DFT results

HSE06 hybrid DFT run on Ag₂SSe₄Sr₂Zr (Cm) finished: mean S–neighbor distance (2 nearest neighbors) = 2.610 Å, mean Se–neighbor distance (2 nearest neighbors) = 2.670 Å